DFT results

Y2Co2In (space group Immm) by r2SCAN with spin–orbit coupling -> MAE 0.10 meV per magnetic atom, magnetic hardness parameter √(K/(μ₀M_s²)) 2.80, theoretical limit of the magnetic energy product (BH)_max 10 kJ/m³, total spin magnetisation (μ₀M_spin) 0.22 T
A-site-ordered spinel LiFeCr4O8 by r2SCAN with spin–orbit coupling -> MAE -0.065 meV per magnetic atom, total spin magnetisation (μ₀M_spin) 0.08 T; vs lab value: Li0.5Fe0.5Cr2O4 (alloy, F-43m): saturation moment per atom = 0.014 μB
Cs2MnSnTe4 (space group Fddd) by r2SCAN with spin–orbit coupling -> MAE 0.035 meV per magnetic atom
Br6 Ge2 Mn1 (space group C2/m, monoclinic) by r2SCAN with spin–orbit coupling -> MAE 0.045 meV per magnetic atom